At the r²SCAN level, Si [C2/m, #12] shows an energy above the ground-state hull of 82 meV/atom, a cohesive energy of the solid of 4.59 eV atom⁻¹ and a density ρ of 2.23 g/cm³. Experimentally, Si (diamond type, Fd-3m) has a cohesive energy of 4.68 eV per atom (Born-Haber cycle). Experimentally, Si (phase not stated) has a density of 2.33 g/cm³ (p+ diffused layer).
At the r²SCAN level, Sc6Ge2AsS3 [C2/m, #12] shows a CIELAB lightness of 70, a CIE 1976 a* coordinate of -1, a CIE 1976 b* coordinate of 5 and a chroma (C*_ab) of 5.
According to r²SCAN, MgNa2Cl4 [Pbam, #55] has an elastic constant C11 of 53.5 GPa, an elastic constant C12 of 23.4 GPa, an elastic constant C13 of 15.6 GPa, an elastic constant C22 of 40.6 GPa, an elastic constant C23 of 21.1 GPa and an elastic constant C33 of 57.3 GPa.
At the non-SCC DFTB+LJ (tight binding) level, C8H10N2 [P2_1/c, #14] (pressure: 8 GPa) (remark: doubtful) shows an average electron effective mass of 5.13 mₑ.
At the r²SCAN level, La3Ca2Ge5 [P-1, #2] shows a total magnetic moment per atom of 0.00 μB/atom.
According to r²SCAN, layered perovskite Nb2Sr2O7 [Cmc2_1, #36] has a ΔE(VB1–VB2) of 0.00 eV.
At the r²SCAN level, Be_Si in amorphous N-Si (42.9 at.% Si, balance N) (averaged over sites) (remark: the same calculation in HSE06 failed its lab check in oxides; a learned potential made the glass) shows a trap level E_t − E_v (0/1-) of 0.59 eV, a trap level E_t − E_v (1-/2-) of 0.68 eV and a trap level E_t − E_v (0/2-) of 0.64 eV.
According to r2SCAN+rVV10, UCsSe2 [R-3m, #166] has an absorption cross section per unit volume of a small sphere in water from 400 to 700 nm of 2.5 μm²/μm³ and an absorption cross section per unit volume of a small sphere in water from 700 to 1350 nm of 7.2 μm²/μm³.
At the r²SCAN level, Y2Zn2GeSi [Pmmn] shows a V_zz(Y) of 1.01 ×10²¹ V/m², a quadrupole asymmetry parameter for yttrium of 0.02, a V_zz(Ge) of 0.51 ×10²¹ V/m², a quadrupole asymmetry parameter for germanium of 0.24, a magnitude of e²qQ/h at the Ge site of 2.42 MHz and a maximum germanium nuclear quadrupole resonance (NQR) frequency of 0.401 MHz.
According to r²SCAN, Zr11Fe4Zn9 [Cmmm] has a magnetisation μ_0M of 0.13 T and a spin polarization P at the Fermi energy of 15 %.
At the HSE06 level, Rh4Ti [I4/mmm, #139] (constrained to the CrRh4 lattice) shows a lowest Γ-point phonon frequency excluding acoustic modes (imaginary reported as negative) of 67.66 cm^-1.
At the GGA-PBEsol level, Ga substituting for Zn (next to 6 Cu and 8 Zn) in Cu4Zn3 [I4/mmm] (1 in 15) shows a density of states N(E) averaged over approximately E_F ± 0.4 eV of 0.256 states/eV per atom.
At the DD-RSH-CAM level, ordered InPSTe0.5Se2.5 [P1, #1] shows a computed bandgap of 2.57 eV.
At the PBE+D3 level, Mo3Ni2O8 [P6_3mc, #186] (remark: D3 may have made this false) shows a heat of formation of -1.53 eV atom⁻¹.
At the r²SCAN level, Ga2Ru4MgSc [P4/mmm, #123] shows a total magnetic moment per atom of 0.23 μB/atom.
According to r²SCAN, Ir5Nb4Ti [P4/mmm, #123] has a volume per atom of 15.7 Å³ per atom.
According to r²SCAN, Sn2Cu4Sr [I4/mcm, #140] has a CIELAB lightness of 76, a CIE 1976 a* coordinate of 1, a CIE 1976 b* coordinate of -2 and a chroma (C*_ab) of 2.
At the rev-vdW-DF2 level, AlSiS [R-3m, #166] (pressure: 2 GPa) shows a computed direct band gap of 1.484 eV.
According to r²SCAN, Pd2Mg3La [P6/mmm, #191] has an ε″ (interband, 3 eV) of 7.7 and an ε″ (interband, 5 eV) of 4.7.
According to r2SCAN+U, NbTiO4 [Cm, #8] has an average electron effective mass of 1.60 mₑ.
According to r²SCAN, Pd9Mg2Sc [P4/mmm, #123] has an average Bader volume of Sc of 9.8 Å3, an average Bader volume of Mg of 5.4 Å3 and an average Bader volume of Pd of 18.2 Å3.
According to r²SCAN, CaPd2As [Pnma] has a plasma energy ħω_p of 2.53 eV, an RMS Fermi velocity of 3.36 ×10⁵ m/s, a λ × ρ_0 of 28.2 ×10⁻¹⁶ Ω m², a minimum plasma energy ħω_p of 1.80 eV, a largest principal value of ω_p of 3.26 eV and a ρ_0λ along the best axis of 18.7 ×10⁻¹⁶ Ω m².
At the r²SCAN level, GaCo4Mn3 [I4/mmm, #139] shows a volume per atom of 11.4 Å³ per atom.
According to GGA-PBEsol, Ir3Co5Nb4 [P2/m, #10] has a volume per atom of 13.6 Å³ per atom.